First-principles data

Formula  Space group  System  Theory  Result  experiment
Li2ZrCl6  P-31m  -  r2SCAN  ρ 2.68 g/cc; E_compound − E_competing phases 30 meV/atom; cohesive energy of the solid 3.93 eV/atom  Li2ZrCl6 (phase not stated): density 2.5 g/cm³ (298 K)
NaNi2O4  P2/m, no. 10  -  r2SCAN+U  ρ 4.86 g/cc; E_compound − E_competing phases 139 meV/atom  -
vanadium monoxide  C2/m, no. 12  -  r2SCAN+U  ρ 5.55 g/cc; E_compound − E_competing phases 25 meV/atom  VO (Fm-3m): density 5.758 g/cm³
PdPbBi2  Cmce, no. 64  -  r2SCAN  ρ 11.37 g/cc; E_compound − E_competing phases 33 meV/atom; cohesive energy of the solid 3.00 eV/atom; DOS at E_F 0.56 per eV per atom  -
potassium vanadium trifluoride  P6_3/mmc, no. 194  -  PBE  ρ 3.08 g/cc; E_compound − E_competing phases 126 meV/atom; cohesive energy of the solid 4.53 eV/atom  -
IrSiP3H4  Cm, no. 8  -  r2SCAN  ρ 4.85 g/cc; cohesive energy of the solid 3.77 eV/atom  -
Fe7Al  Im-3m  -  r2SCAN  ρ 7.28 g/cc; E_compound − E_competing phases 6 meV/atom; cohesive energy of the solid 4.63 eV/atom; DOS at E_F 0.37 per eV per atom  -
Li7Al  Im-3m, no. 229  -  PBE  ρ 0.87 g/cc; E_compound − E_competing phases 26 meV/atom; cohesive energy of the solid 1.87 eV/atom; DOS at E_F 0.50 per eV per atom  -
LiFe(AsO4)(OH)  P-1, no. 2  -  r2SCAN+U  ρ 3.87 g/cc; E_compound − E_competing phases -18 meV/atom  -
Li5PbSn  R3m  -  r2SCAN  ρ 4.61 g/cc; E_compound − E_competing phases 5 meV/atom; cohesive energy of the solid 2.40 eV/atom; DOS at E_F 0.17 per eV per atom  -
CoVOF6  P1  -  r2SCAN+rVV10  ρ 3.44 g/cc; cohesive energy of the solid 4.56 eV/atom  -
nisbite (nickel diantimonide)  -  -  PBE  ρ 7.73 g/cc; E_compound − E_competing phases -16 meV/atom; cohesive energy of the solid 3.58 eV/atom; DOS at E_F 0.46 per eV per atom  density 8 g/cm³ (nisbite, calculated from X-ray cell)
1T-manganese dioxide  P-3m1, no. 164  -  r2SCAN+U+rVV10  ρ 4.60 g/cc  MnO2 (phase not stated): density 4.9 g/cm³ (specific gravity)
Pd2AgH2  I4/mmm, no. 139  -  r2SCAN  ρ 10.32 g/cc; E_compound − E_competing phases 24 meV/atom; cohesive energy of the solid 3.22 eV/atom; DOS at E_F 0.17 per eV per atom  -
Tm2TeO6  R-3, no. 148  spin-restricted  r2SCAN+rVV10  ρ 6.60 g/cc  -
CeCo2Ni2Si  Amm2  -  r2SCAN  ρ 8.01 g/cc; E_compound − E_competing phases 113 meV/atom; cohesive energy of the solid 4.89 eV/atom; DOS at E_F 0.91 per eV per atom  -
Ag3FeO4  C2/m, no. 12  -  r2SCAN+U  ρ 7.17 g/cc  -
Sr2FeH6  Fm-3m, no. 225  -  r2SCAN+rVV10  ρ 3.94 g/cc; E_compound − E_competing phases -141 meV/atom; cohesive energy of the solid 3.14 eV/atom  -
Ho3Hg  Pm, no. 6  -  r2SCAN  ρ 10.37 g/cc; DOS at E_F 0.82 per eV per atom  -
thallium tantalum selenide  I-43m, no. 217  -  r2SCAN+rVV10  ρ 7.55 g/cc; E_compound − E_competing phases -40 meV/atom; cohesive energy of the solid 3.95 eV/atom  -
AcNi2Sn2  P4/nmm  -  r2SCAN  ρ 9.06 g/cc; E_compound − E_competing phases -3 meV/atom; cohesive energy of the solid 4.40 eV/atom; DOS at E_F 0.65 per eV per atom  -
BeTaN2  P6_3mc, no. 186  -  r2SCAN  ρ 9.53 g/cc; E_compound − E_competing phases 165 meV/atom; cohesive energy of the solid 6.44 eV/atom; DOS at E_F 0.44 per eV per atom  -
NaOH·3H2O  Pc, no. 7  -  r2SCAN  ρ 1.71 g/cc; E_compound − E_competing phases 26 meV/atom; cohesive energy of the solid 3.54 eV/atom  -
Li2PoO3  P-1, no. 2  spin-restricted  r2SCAN  ρ 6.00 g/cc; cohesive energy of the solid 3.85 eV/atom  -